DFT results

- WCoFe6 [Fmmm, orthorhombic]: PBEsol+DMFT electronic specific-heat coefficient γ 57.200 mJ/(mol K²)
- MgAg6Au5 [C2/m, monoclinic]: DFT-r2SCAN distance to the convex hull 36 meV per atom, energy of cohesion 3.14 eV per atom, DOS at the Fermi level 0.28 per eV per atom, γ_band 7.9 mJ/(mol K²), theoretical density 13.21 g cm⁻³, E_form (SOC) -0.141 eV per atom
- Ca3EuTi4O12 [Pm, monoclinic]: DFT-r2SCAN distance to the convex hull 0.0 meV per atom, energy of cohesion 6.51 eV per atom, DOS at the Fermi level 0.14 per eV per atom, γ_band 6.6 mJ/(mol K²), theoretical density 4.81 g cm⁻³
- LiThAlSi2 [I-4m2, tetragonal]: DFT-r2SCAN distance to the convex hull 0.0 meV per atom, energy of cohesion 4.59 eV per atom, DOS at the Fermi level 0.32 per eV per atom, γ_band 3.70 mJ/(mol K²), theoretical density 5.79 g cm⁻³, E_form (SOC) -0.497 eV per atom
- Ag2CdSnSe2S2 [C2, monoclinic]: r2SCAN, harmonic, at constant volume harmonic heat capacity C_V at 298 K (r2SCAN) 188.8 J/(mol K)
- Zn2FeSbO6 [R3]: r2SCAN+U constant-volume heat capacity at 50 K 26 J/(mol K), constant-volume heat capacity at 100 K 78 J/(mol K), constant-volume heat capacity at 200 K 153 J/(mol K), constant-volume heat capacity at 298 K 192 J/(mol K), constant-volume heat capacity at 600 K 232 J/(mol K), constant-volume heat capacity at 1000 K 243 J/(mol K)
- LiCaVO4 [Cmcm, orthorhombic]: DFT-r2SCAN constant-volume heat capacity at 50 K 16.1 J/(mol K), constant-volume heat capacity at 100 K 52.5 J/(mol K), constant-volume heat capacity at 200 K 104.3 J/(mol K), constant-volume heat capacity at 298 K 130.2 J/(mol K), constant-volume heat capacity at 600 K 159.6 J/(mol K), constant-volume heat capacity at 1000 K 168.7 J/(mol K)
- Eu(OH)I [C2/m]: DFT-r2SCAN constant-volume heat capacity at 50 K 36.0 J/(mol K), constant-volume heat capacity at 100 K 52.8 J/(mol K), constant-volume heat capacity at 200 K 70.8 J/(mol K), constant-volume heat capacity at 298 K 79.2 J/(mol K), constant-volume heat capacity at 600 K 88.0 J/(mol K), constant-volume heat capacity at 1000 K 91.2 J/(mol K)
- Fr6Te2S [I4/mmm, tetragonal]: r2SCAN+rVV10, harmonic upper-to-lower edge frequency ratio of the lowest phonon band gap (r2SCAN, 1 if no gap) 1.27, zero-point energy (ZPE) calculated with r2SCAN 10.4 meV per atom, r²SCAN-calculated S_vib at 298 K 555.3 J/(mol K)
- RbNiPu2S4 [Cmcm, orthorhombic]: DFT-r2SCAN distance to the convex hull 0.0 meV per atom, energy of cohesion 4.69 eV per atom, DOS at the Fermi level 0.34 per eV per atom, γ_band 6.32 mJ/(mol K²), theoretical density 6.55 g cm⁻³, E_form (SOC) -1.708 eV per atom
- amorphous Ta0.6Nb0.4O2.5: r2SCAN+rVV10 (remark: a learned potential made the glass) S_vib(300 K) 2.43 k_B per atom, phonon zero-point energy 71.5 meV per atom
- HfMo2Se2Te4 [P3m1, trigonal]: PBEsol+DMFT electronic specific-heat coefficient γ 4.248 mJ/(mol K²)
- beta-CsSiH3: DFT-r2SCAN (remark: doubtful) mean linear thermal expansivity at 300 K 53.65 ppm/°C, Gruneisen gamma at 300 K 1.447, C_p at 300 K 80.25 J/(mol K), entropy at 298.15 K 121.50 J/(mol K)
- Ca8Ni2Ag [P-1, triclinic]: DFT-r2SCAN distance to the convex hull 51 meV per atom, energy of cohesion 2.68 eV per atom, DOS at the Fermi level 0.76 per eV per atom, γ_band 19.7 mJ/(mol K²), theoretical density 2.61 g cm⁻³
- ScMgRh [I4mm, tetragonal]: DFT-r2SCAN distance to the convex hull 100 meV per atom, energy of cohesion 4.34 eV per atom, DOS at the Fermi level 0.20 per eV per atom, γ_band 1.38 mJ/(mol K²), theoretical density 5.17 g cm⁻³
- Sr2Pd4SnGe3 [P-4m2]: DFT-r2SCAN distance to the convex hull 22 meV per atom, energy of cohesion 4.20 eV per atom, DOS at the Fermi level 0.45 per eV per atom, γ_band 10.7 mJ/(mol K²), theoretical density 7.57 g cm⁻³, E_form (SOC) -0.710 eV per atom
- Zr2Ni2Pd [P4/mbm, tetragonal]: DFT-r2SCAN distance to the convex hull 0.0 meV per atom, energy of cohesion 5.52 eV per atom, DOS at the Fermi level 0.63 per eV per atom, γ_band 7.45 mJ/(mol K²), theoretical density 8.49 g cm⁻³
- CaRhF6 [R-3, rhombohedral]: DFT-r2SCAN constant-volume heat capacity at 50 K 39.2 J/(mol K), constant-volume heat capacity at 100 K 86.4 J/(mol K), constant-volume heat capacity at 200 K 142.4 J/(mol K), constant-volume heat capacity at 298 K 167.2 J/(mol K), constant-volume heat capacity at 600 K 190.4 J/(mol K), constant-volume heat capacity at 1000 K 196.0 J/(mol K)
- K3Mn2S4 [C2/c, monoclinic]: r2SCAN+rVV10 distance to the convex hull 14 meV per atom, energy of cohesion 3.71 eV per atom, DOS at the Fermi level 0.18 per eV per atom, γ_band 3.78 mJ/(mol K²), theoretical density 2.59 g cm⁻³
- Yb5Cu2Cd [I4/mcm]: DFT-r2SCAN distance to the convex hull 0.0 meV per atom, energy of cohesion 2.62 eV per atom, DOS at the Fermi level 0.78 per eV per atom, γ_band 14.64 mJ/(mol K²), theoretical density 8.87 g cm⁻³, E_form (SOC) -0.253 eV per atom
- GaNbSbO5 [P-1, triclinic]: PET-MAD, harmonic, at constant volume, on a structure that the potential relaxed and DFT didn't constant-volume heat capacity C_V at 298 K (MLIP, harmonic approximation) 154.4 J/(mol K)
- Hf2Pd2Zn3 [C2/m, monoclinic]: DFT-r2SCAN distance to the convex hull 22 meV per atom, energy of cohesion 4.12 eV per atom, DOS at the Fermi level 0.42 per eV per atom, γ_band 6.93 mJ/(mol K²), theoretical density 11.04 g cm⁻³, E_form (SOC) -0.500 eV per atom
- SrZnSbO [P3m1, trigonal]: r2SCAN+rVV10 distance to the convex hull 107 meV per atom, energy of cohesion 3.78 eV per atom, DOS at the Fermi level 0.30 per eV per atom, γ_band 2.84 mJ/(mol K²), theoretical density 5.25 g cm⁻³, E_form (SOC) -1.459 eV per atom
- TiTaSb [I4/mmm], (100) surface, 4.0 Å film: PBEsol+DMFT electronic specific-heat coefficient γ 6.252 mJ/(mol K²)
- NiTe [R3m], (11-20) surface, 10.3 Å film: PBEsol+DMFT electronic specific-heat coefficient γ 3.532 mJ/(mol K²)
- Rb2HgSnTe4 [I-42m, tetragonal]: PET-OMAD-S (machine-learned potential) entropy at 298.15 K 416.16 J/(mol K)
- KNa2SrFe2P3O12 [C2/c, monoclinic]: a learned potential, harmonic, at constant volume, without any electrons' part, on a structure that the potential relaxed and DFT didn't constant-volume heat capacity C_V at 298 K (MLIP, harmonic approximation) 374 J/(mol K)
- Ca2BiAs [P4/mmm, tetragonal]: r2SCAN+rVV10 distance to the convex hull 123 meV per atom, energy of cohesion 3.51 eV per atom, DOS at the Fermi level 0.40 per eV per atom, γ_band 3.76 mJ/(mol K²), theoretical density 5.67 g cm⁻³, E_form (SOC) -0.996 eV per atom
- CdBeSe2 [Pmc2_1, orthorhombic]: DFT-r2SCAN vib. entropy (50 K) 18.0 J/(mol K), vib. entropy (100 K) 48.0 J/(mol K), vib. entropy (200 K) 96.0 J/(mol K), vib. entropy (298 K) 129.6 J/(mol K), vib. entropy (600 K) 195.2 J/(mol K), vib. entropy (1000 K) 245.2 J/(mol K)
- CrW3 [Immm, orthorhombic]: PBEsol+DMFT electronic specific-heat coefficient γ 5.760 mJ/(mol K²)
- L12 TiAl3: DFT-r2SCAN mean linear thermal expansivity at 300 K 10.65 ppm/°C, Gruneisen gamma at 300 K 1.562, C_p at 300 K 89.92 J/(mol K), entropy at 298.15 K 87.76 J/(mol K) [experiment: TiAl3 (I4/mmm): linear thermal expansion coefficient = 10.65 10⁻⁶/K (293 to 1143 K), heat capacity = 98.38 J/(mol K) (298 K), standard entropy = 94.56 J/(mol K) (298 K)]
- Ta4W2Al3C3 [C2/c, monoclinic]: DFT-r2SCAN distance to the convex hull 87 meV per atom, energy of cohesion 7.19 eV per atom, DOS at the Fermi level 0.30 per eV per atom, γ_band 8.4 mJ/(mol K²), theoretical density 12.07 g cm⁻³, E_form (SOC) -0.399 eV per atom